compound & space group & system & functional & remark & result \\
\hline
orthorhombic AlMgBO$_{4}$ & Pnma & - & r2SCAN+rVV10 & - & B$_{0}$ 184 GPa \\
Zn12Al17 & I-43m & - & r2SCAN meta-GGA & - & formation energy from the elements 0.06 eV atom⁻¹ \\
orthorhombic Au$_{11}$Sr$_{3}$ & Immm & - & r2SCAN meta-GGA & - & magnetic moment per atom 0.00 Bohr magnetons per atom \\
tetragonal Pd$_{4}$WTi$_{5}$ & P4/mmm & - & r2SCAN meta-GGA & - & d ln M/d ln V 1.44; bulk modulus −V(∂P/∂V) 163 GPa \\
monoclinic Ga$_{2}$CuZr$_{2}$ & C2/m & - & r2SCAN meta-GGA & - & absorption cross section per unit volume of a small sphere in water from 400 to 700 nm 17 μm²/μm³; absorption cross section per unit volume of a small sphere in water from 700 to 1350 nm 5.7 μm²/μm³ \\
monoclinic EuCO$_{3}$F & C2 & - & r2SCAN shifted to the HSE06 gap & - & refractive index at 589 nm for light polarized at 26° to a 2.05; n (E ∥ b, λ = 589 nm) 2.15; index of refraction at 589 nm for light polarized 13° from the c-axis 3.05 \\
AlCo on amorphous SiO2 & - & - & r2SCAN meta-GGA & a learned potential made the glass & EWF 4.093 eV; separated-electrode WF 4.194 eV; unrelaxed work of separation 0.539 J m-2 \\
orthorhombic InRbOSe & Pmc2$_{1}$ & - & r2SCAN+rVV10 & - & valence-band separation E$_{v1}$ − E$_{v2}$ 0.14 eV \\
orthorhombic RuNiCoNb & Pmmm & - & r2SCAN meta-GGA & - & B$_{0}$ 226 GPa \\
orthorhombic HgPbSTe & Pmm2 & - & DFT (PBEsol) & doubtful: it relaxed to a cell whose proportions differ from the given one's by over 8% & lowest optical phonon frequency at Γ (imaginary shown as negative) -33.04 1/cm; direction-averaged optical dielectric constant 10.48; directionally averaged long-wavelength refractive index 3.238 \\
monoclinic Y$_{6}$SbTe$_{2}$Se$_{3}$ & C2/m & - & r2SCAN+rVV10 & - & formation energy from the elements -1.78 eV atom⁻¹ \\
tetragonal CuK$_{4}$CsO$_{2}$Se & P4/mmm & Cd-for-Cu substitution, 1 in every 4 substituted & optPBE-vdW & doubtful: the moment doesn't fit the electron count, so bands are partly filled on this k-mesh & total spin moment per cell 0.752 Bohr magnetons; max. atomic spin moment m$_{s}$ 0.069 Bohr magnetons \\
W2IrRh5 & Amm2 & - & RPA@r2SCAN & - & E$_{mix}$ (ref. WIr$_{3}$ and WRh$_{3}$, both P63/mmc) -8.983 meV per atom \\
Fr2KAs & P63/mmc & - & r2SCAN + SOC & - & spin-splitting energy ΔE (VB) 0.00 meV; valence-band spin-splitting constant 0.00 eV Å; spin-splitting energy ΔE (CB) 0.00 meV; CB spin-splitting coefficient α 0.00 eV Å \\
rhombohedral YRbS$_{2}$ & R$\bar{3}$m & - & r2SCAN+rVV10 with HSE06 band edges & - & p-type limit of E$_{F}$ − E$_{V}$ -0.07 eV; E$_{C}$ − E$_{F}$ at the n-type dopability limit -0.93 eV \\
rhombohedral Al$_{7}$S$_{10}$ & R32 & - & r2SCAN meta-GGA & - & electron effective mass 0.95 m_e \\
tetragonal InSe & I4/mcm & - & r2SCAN + SOC & - & spin-splitting energy ΔE (VB) 0.00 meV; valence-band spin-splitting constant 0.00 eV Å; spin-splitting energy ΔE (CB) 0.00 meV; CB spin-splitting coefficient α 0.00 eV Å \\
orthorhombic VRbS$_{3}$ & Cmc2$_{1}$ & - & r2SCAN+rVV10 & - & electron effective mass 2.70 m_e \\
Ge2STe & R3m & at 2 GPa & rVV10 & - & lowest optical phonon frequency at Γ (imaginary shown as negative) 63.80 1/cm \\
Ni3Ag5 & Cmmm & spins alternating (100) planes & MS-PBEl & doubtful: it includes the strain energy of another functional's geometry & relative energy E$_{rel}$ (FM-initialized state taken as zero) -22.79 meV per Ni atom \\
orthorhombic Ni$_{2}$ZrB$_{2}$ & Cmc2$_{1}$ & - & r2SCAN meta-GGA & - & absorption cross section per unit volume of a small sphere in water from 400 to 700 nm 17 μm²/μm³; absorption cross section per unit volume of a small sphere in water from 700 to 1350 nm 5.1 μm²/μm³ \\
spinel Cr$_{2}$MnS$_{4}$ & - & - & r2SCAN meta-GGA & - & mean vibrational wavenumber of the Mn sublattice 174 1/cm; mean vibrational wavenumber of the Cr sublattice 236 1/cm; mean vibrational wavenumber of the S sublattice 268 1/cm \\
triclinic BeNa$_{2}$GeSe$_{3}$S & P1 & biaxially strained by +1.5% in the (001) plane, cell otherwise fixed & HSE06 hybrid DFT & - & computed bandgap energy 3.15 eV \\
Be3AlCrVO8 & P21/m & - & r2SCAN+U & - & crystal density 4.01 g/cc \\